Calculations on Mg3In2Ga3 [Immm] with r2SCAN meta-GGA yield a volume of 20.5 Å³ per atom.